BaNi9P5 [P63/mmc], (0001) surface, ending in Ba over P and, on the other side, ending in P over 3 Ni by r2SCAN => average surface energy 1.47 J m⁻², average tensile surface stress (τ_11 + τ_22)/2 0.3 N/m
Na3Mn2SbS6 [C2/m, #12] by r2SCAN => net magnetization 0.00 Bohr magnetons per atom
RbZn4Sb3O12 [R3, #146] by r2SCAN => ΔE_f -1.67 eV/atom
C9H7NaO7 [P-1, #2], (010)-oriented surface, terminated by H over O, from the bulk band edges by r2SCAN+rVV10 => surface IP 6.00 eV
Li4Fe3TeO12 [P2, #3] by r2SCAN+U shifted to the HSE06 gap => refractive index at 589 nm for light polarized at 10° to a 2.84, RI at 589 nm (along b) 3.34, principal refractive index at 589 nm (axis inclined 13° to c) 3.39
ScCoAs2 [P4/nmm, #129] by r2SCAN => net magnetization 0.17 Bohr magnetons per atom
Fr3WF8 [I-42m, #121] by HSE06 => calculated E_gap 3.32 eV
ordered Si0.1Ge0.9 [I-4m2, #119], -0.8% uniaxial strain along [110] by r2SCAN => calculated E_gap 0.53 eV